compound & symmetry & method & result \\
\hline
Cs7NaPt4Br8Cl16 & Cmm2, No. 35 & HSEsol & unit cell volume (72 atoms) 2211 Å³ \\
CdZnTe2 & P63mc, No. 186 & MACE-MPA-0+D3(BJ) (machine-learned potential) & unit cell volume (8 atoms) 254.3 Å³ \\
Na2HgI4 & I-4 & PET-OMat-S (machine-learned potential) & unit cell volume 653.5 Å³; number of atoms in the cell 14 \\
ZrTi2Ni3Si3 & P3m1, No. 156 & PBEsol & unit cell volume (9 atoms) 131.8 Å³ \\